Simulation summary

According to r²SCAN, CaZrCu4Al2 (P-6m2) has a C11 of 189 GPa, a C12 of 61.6 GPa, a C13 of 44.5 GPa, a C33 of 98.0 GPa and a C44 of 39.0 GPa.
At the r²SCAN level, BaBiCuLaO5 (P4mm) shows a net spin moment of 0.0 μ_B/atom.
According to r²SCAN+rVV10, MnV2Se4S2 (R3m) (remark: without LO-TO splitting) has a highest optical phonon frequency at Γ of 357 1/cm.
According to r²SCAN, MgNbZn6 (P4/mmm) has a N_4d(E_F) of Nb in states/(eV·Nb atom) of 1.78 and a N_3d(E_F) of Zn in states/(eV·Zn atom) of 0.015.
According to r²SCAN, V_Pt^0 (site 1 of 3) in Ge4IrPt3 (Pm) (relative to the pure elements, supercell of 32 atoms) has an E_form of 1.3 eV.
According to vdW-DF-C09, Y4SbAs3 (Pm-3m) has a formation enthalpy of -1.5 eV/atom.
At the r²SCAN+U+rVV10 and HSE06 level, AgCoF6 (P-1) shows a static ε_r of 7.
According to r²SCAN, NiPtY (P-62m) has a N_4d(E_F) of Y in states/(eV·Y atom) of 0.51, a N_3d(E_F) of Ni in states/(eV·Ni atom) of 0.43 and a N_5d(E_F) of Pt in states/(eV·Pt atom) of 0.21.